First-principles data

Task: estimate the PBEsol result for Sr3Ti2SnO9 (space group P-3m1) (remark: doubtful: two programs disagree under PBEsol).
Answer: static relative permittivity 113

Q: What does r2SCAN+U, with HSE06's ε∞ give for Fe2 Gd1 Na1 O12 Ti4 (space group P4₂mc, tetragonal)?
A: The static relative permittivity is 64.